According to GGA-PBEsol, Ba2HgAs2 (Cmc21) has a unit-cell volume of 628.5 Å³ and a number of atoms in the cell of 20.
At the r2SCAN+D3(BJ)-ATM level, Ag2GeS2Se (No. 36) shows a unit-cell volume of 556.8 Å³, a number of atoms in the cell of 24 and a volume per atom of 23.20 Å³.
At the PET-OMAD-S (machine-learned potential) level, PtAg5 (C2/m) shows a unit-cell volume (12 atoms) of 195.0 Å³.
At the r2SCANh level, AcSbSe3 (P21/c) shows a unit-cell volume of 604.8 Å³ and a number of atoms in the cell of 20.
According to r2SCAN+rVV10, Gd2PIBr (No. 156) has a unit-cell volume (5 atoms) of 147.3 Å³.
According to PET-OMAD-S (machine-learned potential), Tl2SnSe3 (P-1) has a unit-cell volume of 350.6 Å³ and a number of formula units Z of 2.
At the r2SCAN meta-GGA level, BiI2Cl (Imm2) shows a unit-cell volume of 333.8 Å³ and a number of atoms in the cell of 8.
According to revPBE+D3(BJ), Te-I has a unit-cell volume (3 atoms) of 92.60 Å³.
According to PET-OMat-S (machine-learned potential), Hg2Be5S6Te (R3m) has a unit-cell volume (hexagonal axes, 42 atoms) of 787.7 Å³ and a volume per atom of 18.75 Å³.
At the r2SCAN meta-GGA level, ScCo4P2 (No. 136) shows a unit-cell volume (Z = 2) of 166.3 Å³.
According to r2SCAN meta-GGA, LiPdAl2 (Fm-3m) has a unit-cell volume of 222.9 Å³ and a number of formula units Z of 4.
According to r2SCAN meta-GGA, La4CuAlAs2F2 (No. 194) has a unit-cell volume (Z = 2) of 479.8 Å³.
At the GGA-PBEsol level, ThSiO4 (I41/amd) shows a unit-cell volume of 321.0 Å³, a number of formula units Z of 4 and a volume per atom of 13.37 Å³.
At the r2SCAN meta-GGA level, Pb2SnO4 (No. 135) shows a unit-cell volume (Z = 4) of 492.2 Å³.
At the PET-OMat-S (machine-learned potential) level, YCu (Pm-3m) shows a unit-cell volume (Z = 1) of 41.82 Å³.
At the optB88-vdW level, BaAg2PtAu (No. 107) shows a unit-cell volume (Z = 2) of 239.4 Å³.